At the BLYP level, tetragonal Ga$_{3}$Co in P4$_{2}$/mnm shows a spin moment of cobalt of 0.00 Bohr magnetons.

According to PBE, orthorhombic CoBaF$_{4}$ in Cmc2$_{1}$ has a spin moment of cobalt of 2.50 Bohr magnetons. When it is measured, the ordered moment is 3.4 μB (for Co, 4.7 K).